First-principles data

[r2SCAN+rVV10] P-6m2 WC(10-10) on P-4m2 CdZnTe2(001) [zincblende (100)]: shortest distance across = 2.15 Å, interface dipole = 0.90 eV
[r2SCAN+rVV10] TaIr3(100) on GaSe(0001) [P63/mmc]: shortest distance across = 2.48 Å, interface dipole = 0.587 eV